First-principles data

formula & space group & case & functional & result \\
\hline
Sr$_{2}$Zn$_{4}$InGe$_{3}$ & P$\bar{4}$m2, #115 & - & r2SCAN & main component V$_{zz}$ of the EFG tensor at Sr 2.59 ×10²¹ V/m²; strontium electric field gradient (EFG) asymmetry parameter 0.52; magnitude of e²qQ/h at the Sr site 19.1 MHz; frequency of the uppermost Sr NQR line 3.12 MHz; main component V$_{zz}$ of the EFG tensor at In -16.7 ×10²¹ V/m²; indium electric field gradient (EFG) asymmetry parameter 0.00 \\
Ba$_{3}$PtAg & Cmmm, #65 & - & r2SCAN & N(E$_{F}$) 0.54 per eV per atom \\
D019 WIr$_{3}$ & P6$_{3}$/mmc, #194 & Fe incorporated on the Ir sublattice (FeIr), 1/18 substitution & MS1 & density of states within about 0.4 eV of the Fermi energy 0.524 states/eV per atom; spin polarization near the Fermi level 5.29 %; total spin magnetic moment of the cell 1.478 Bohr magnetons; maximum spin magnetic moment on a single atom 2.050 Bohr magnetons \\
CuMnI$_{4}$ & I$\bar{4}$, #82 & - & r2SCAN+U+rVV10 & N(E$_{F}$) 0.63 per eV per atom \\
Ce$_{6}$Mg$_{23}$Sb & Fm$\bar{3}$m, #225 & - & r2SCAN & wavelength of the dip in reflectivity 420 nm; reflectance at the dip 58 % \\
SrMoN$_{3}$ & P1, #1 & evaluated at temperature T = 600 K & r2SCAN & lattice thermal conductivity 2.6 W m-1 K-1; lattice thermal conductivity without isotope scattering 2.6 W m-1 K-1; lattice thermal conductivity at a grain size of 100 nm 2.2 W m-1 K-1; thermal diffusivity of the lattice 1.0 mm²/s; heat capacity at constant volume (C$_{v}$) 2.64 MJ/(m³ K); anharmonic phonon linewidth as a percentage of phonon frequency (weighted by heat capacity) 3.6 \\
Ti$_{4}$MoCu$_{3}$ & P4/mmm, #123 & - & PBEsol & softest optical mode frequency at q = 0 (negative if unstable) 73.19 cm^-1 \\
La$_{2}$IrZn$_{2}$ & C2/m, #12 & - & r2SCAN & ΔH$_{f}$ -0.56 eV per atom \\